Calculated properties

r²SCAN+rVV10 run on KMnCO₃F (P-6c2, no. 188), Au_Mn, 1 of 6 replaced (remark: not the ground state) finished: net spin moment of the cell = 24 μB, largest spin moment on one atom = 4.376 μB
DFT-r2SCAN run on RbGdHfO₄ (P-42₁m, no. 113) finished: mean surface energy of the equilibrium shape = 0.46 J/m², share of the equilibrium shape on its main form of face = 72 %, flatness of the equilibrium shape = 4.78, elongation of the equilibrium shape = 1, sphericity of the equilibrium shape = 0.63, formation energy of a 5 nm particle = -3.237 eV per atom